First-principles data

| crystal | functional | remark | result | lab value |
|---|---|---|---|---|
| Cs2O(0001) [R-3m]/ZnP2(001) [P4_32_12] | r2SCAN+rVV10 | - | work of separation W_sep 0.325 J/m²; shortest nearest-neighbor distance across the interface 3.57 Å; interface dipole potential step ΔV -1.88 eV | - |
| Sr3Ti2O7(001) [I4/mmm]/MoS2(0001) [P6_3/mmc] | r2SCAN+rVV10 | - | work of separation W_sep 0.452 J/m²; shortest nearest-neighbor distance across the interface 3.19 Å; interface dipole potential step ΔV -0.767 eV | - |
| CuScO2(11-20) [P6_3/mmc]/Bi2OS2(001) [P4/nmm] | r2SCAN+rVV10 | - | work of separation W_sep 0.797 J/m²; shortest nearest-neighbor distance across the interface 2.67 Å; interface dipole potential step ΔV -0.725 eV | - |
| ZrO2(111) [Fm-3m]/RuAs2(010) [Pnnm] | r2SCAN+rVV10 | - | work of separation W_sep 0.67 J/m²; shortest nearest-neighbor distance across the interface 2.25 Å; interface dipole potential step ΔV 0.01 eV | - |
| AlN(10-10) [P6_3mc]/Si2N2O(110) [Cmc2_1], fit 2 | r2SCAN+rVV10 | - | work of separation W_sep 3.27 J/m²; shortest nearest-neighbor distance across the interface 1.77 Å; interface dipole potential step ΔV -1.37 eV | - |
| Bi(0001) on NbC(001) (rock salt structure) | r2SCAN+rVV10 | - | work of separation W_sep 0.680 J/m²; work of adhesion (limited to the metal's work of cohesion) 0.622 J/m²; Young's contact angle 0 °; interlayer distance at the interface 2.91 Å | - |
| AuI(001) [P4_2/ncm]/BaS(100) [Fm-3m] | r2SCAN+rVV10 | - | work of separation W_sep 0.28 J/m²; shortest nearest-neighbor distance across the interface 3.39 Å; interface dipole potential step ΔV 0.35 eV | - |
| TiO2(100) (rutile structure)/Ni(001) interface | r2SCAN+rVV10 | this method failed a lab check: a work of adhesion's change between two substrates | work of separation W_sep 1.48 J/m²; work of adhesion (limited to the metal's work of cohesion) 1.48 J/m²; Young's contact angle 119 ° | Ni on TiO2: work of adhesion = 1.76 J/m² (liquid metal, sessile drop) |
| Pm-3m YMg(110) on Fm-3m TaC(100) | r2SCAN+rVV10 | - | work of separation W_sep 2.76 J/m²; shortest nearest-neighbor distance across the interface 2.25 Å; Φ(YMg) − Φ(TaC) 0.08 eV | - |
| P4/nmm SrHBr(001) on Fd-3m Si(110), fit 2 | r2SCAN+rVV10 | - | work of separation W_sep 0.199 J/m²; shortest nearest-neighbor distance across the interface 3.39 Å; interface dipole potential step ΔV -0.162 eV | - |
| ZnGeN2(100) [Pna2_1]/Cu2HgSiS4(110) [Pmn2_1] | r2SCAN+rVV10 | - | work of separation W_sep 1.01 J/m²; shortest nearest-neighbor distance across the interface 1.98 Å; interface dipole potential step ΔV -0.133 eV | - |
| Sb2Te(0001) [P-3m1]/BaZnF4(110) [Cmc2_1] | r2SCAN+rVV10 | this method failed a lab check: work of separation | work of separation W_sep 0.28 J/m² | - |
| ZrO2(100) [P4_2/nmc]/CaZn2P2(0001) [P-3m1] | r2SCAN+rVV10 | - | work of separation W_sep 1.23 J/m²; shortest nearest-neighbor distance across the interface 2.04 Å; interface dipole potential step ΔV -1.26 eV | - |
| RbTmO2(0001) [R-3m]/ZrOS(100) [P2_13] | r2SCAN+rVV10 | - | work of separation W_sep 0.50 J/m²; shortest nearest-neighbor distance across the interface 2.70 Å; interface dipole potential step ΔV -1.96 eV | - |
| BiOF(001) [P4/nmm]/WO3(001) [P4/nmm] | r2SCAN+rVV10 | - | work of separation W_sep 0.296 J/m²; shortest nearest-neighbor distance across the interface 2.67 Å; interface dipole potential step ΔV 0.155 eV | - |
| Fm-3m Rh(100) on Pnma SrRuO3(010) | r2SCAN+rVV10 | - | work of separation W_sep 3.30 J/m²; shortest nearest-neighbor distance across the interface 1.94 Å; Φ(Rh) − Φ(SrRuO3) 0.40 eV | - |
| PtCoO2(0001) [R-3m]/Bi2Ru2O7(111) [Fd-3m] | r2SCAN+rVV10 | - | work of separation W_sep 3.89 J/m²; shortest nearest-neighbor distance across the interface 1.98 Å | - |
| AgScO2(01-12) [R-3m]/Rb2CaH4(001) [I4/mmm] | r2SCAN+rVV10 | - | work of separation W_sep 0.51 J/m²; shortest nearest-neighbor distance across the interface 2.26 Å; interface dipole potential step ΔV 1.50 eV | - |
| Pm-3m TmTl(111) on P21/c ZrO2(110) | r2SCAN+rVV10 | this method failed a lab check: work of separation | work of separation W_sep 1.93 J/m² | - |
| MgAu(111) [Pm-3m]/CaAg(010) [Cmcm] | r2SCAN+rVV10 | - | work of separation W_sep 1.93 J/m²; shortest nearest-neighbor distance across the interface 2.81 Å; Φ(MgAu) − Φ(CaAg) 1.59 eV | - |
| NbTe2(20-1) [C2/m]/Al(111) [Fm-3m] | r2SCAN+rVV10 | - | work of separation W_sep 0.67 J/m²; shortest nearest-neighbor distance across the interface 2.87 Å; Φ(NbTe2) − Φ(Al) 0.92 eV | - |
| Ag(111) [Fm-3m]/Cu3PSe4(010) [Pmn2_1] | r2SCAN+rVV10 | this method failed a lab check: work of separation | work of separation W_sep 0.932 J/m² | - |
| Pr2O2Se(01-11) [P-3m1]/CaBr2(110) [Pnnm] | r2SCAN+rVV10 | - | work of separation W_sep 0.367 J/m²; shortest nearest-neighbor distance across the interface 2.24 Å; interface dipole potential step ΔV -1.11 eV | - |
| ScB2(10-11) [P6/mmm]/SrTiO3(110) [Pm-3m] | r2SCAN+rVV10 | this method failed a lab check: work of separation | work of separation W_sep 1.76 J/m² | - |
| Fm-3m TiN(100) on Ia-3 Dy2O3(110) | r2SCAN+rVV10 | this method failed a lab check: work of separation | work of separation W_sep 1.23 J/m² | - |
| LaPd3(100) [Pm-3m]/MoO3(100) [Pnma] | r2SCAN+rVV10 | this method failed a lab check: work of separation | work of separation W_sep 2.27 J/m² | - |
| Pt(111) [Fm-3m]/Ti3AlC2(0001) [P6_3/mmc] | r2SCAN+rVV10 | - | work of separation W_sep 6.09 J/m²; shortest nearest-neighbor distance across the interface 2.48 Å; Φ(Pt) − Φ(Ti3AlC2) 0.99 eV | - |
| SrN2O6(100) [Pa-3]/SrTiO3(100) [Pm-3m] | r2SCAN+rVV10 | - | work of separation W_sep 0.610 J/m²; shortest nearest-neighbor distance across the interface 2.11 Å; interface dipole potential step ΔV 1.14 eV | - |
| I4/mmm Y2BiO2(101) on Pm-3m YB6(110) | r2SCAN+rVV10 | - | work of separation W_sep 1.59 J/m²; shortest nearest-neighbor distance across the interface 1.42 Å; Φ(Y2BiO2) − Φ(YB6) -3.08 eV | - |
| Pm-3m TmMg(111) on Cmcm CaAg(010) | r2SCAN+rVV10 | - | work of separation W_sep 1.64 J/m²; shortest nearest-neighbor distance across the interface 2.78 Å; Φ(TmMg) − Φ(CaAg) 0.145 eV | - |
| CdS(110) [F-43m]/CuAlTe2(110) [I-42d] | r2SCAN+rVV10 | - | ideal work of separation 1.13 J/m²; distance between the closest film and substrate atoms 2.26 Å; interfacial dipole shift -0.06 eV | - |
| Na3OCl(110) [Pm-3m]/CuInSe2(101) [I-42d] | r2SCAN+rVV10 | - | work of separation W_sep 0.801 J/m²; shortest nearest-neighbor distance across the interface 2.03 Å; interface dipole potential step ΔV -2.58 eV | - |